Calculated properties

PdCoB2 (P21/m, No. 11) / PET-OMat-S (machine-learned potential) / volume of the unit cell: 73.83 Å³ / number of formula units Z: 2
Sn4As3 (R-3m) / HSEsol / unit cell volume (hexagonal axes, Z = 3): 518.9 Å³ / volume per atom: 24.71 Å³
RbNaGeF6 (P312) / PBE0 / unit cell volume: 159.5 Å³ / number of atoms in the cell: 9 / volume per atom: 17.73 Å³
BaSrHf2O6 (P4/mmm, No. 123) / SevenNet-0 (machine-learned potential) / unit-cell volume: 145.1 Å³ / number of formula units Z: 1
WFe5 (P-62m, No. 189) / r2SCAN / conventional cell volume: 65.52 Å³ / number of atoms in the cell: 6
Al2O3 (R-3) / r2SCAN / unit cell volume (hexagonal axes): 267.6 Å³ / number of atoms in the cell: 30 / volume per atom: 8.920 Å³
RbDyMgTe3 (Cmcm, No. 63) / r²SCAN+rVV10 / conventional cell volume (Z = 4): 842.6 Å³
Pd5Bi (Cmme, No. 67) / r2SCAN / conventional cell volume (Z = 4): 393.1 Å³
FeNiGa6 (Pmn21, No. 31) / PBEsol / unit cell volume: 245.4 Å³ / number of formula units Z: 2
LaNdO3 (P3m1, No. 156) / LDA / unit cell volume (Z = 1): 74.25 Å³ / volume per atom: 14.85 Å³
RhNiAgIr3 (Amm2) / PBEsol / volume of the conventional unit cell: 167.5 Å³ / number of atoms in the cell: 12
CaMgO2 (Imma) / SevenNet-0 (machine-learned potential) / unit cell volume: 383.3 Å³ / number of atoms in the cell: 32
IrCo5Al6 (Cmmm) / PBEsol / conventional cell volume (24 atoms): 279.8 Å³
shortite Na2Ca2(CO3)3 / r²SCAN+rVV10 / cell volume V: 377.9 Å³ / number of formula units Z: 2
RuNiCu3 (I4mm, No. 107) / PET-OMat-S (machine-learned potential) / volume of the conventional unit cell: 120.7 Å³ / number of atoms in the cell: 10
Hg2GeSiP4 (I-4, No. 82) / r²SCAN+rVV10 / conventional cell volume: 344.3 Å³ / number of atoms in the cell: 16